DFT results

1. Na2LiI3 (space group Cmc2_1, no. 36): r2SCAN, of the electrons alone, at long wavelengths birefringence Δn 0.064, optical index n 1.684
2. C15 ZrW2: r2SCAN shear modulus 93 GPa, modulus of elasticity 245 GPa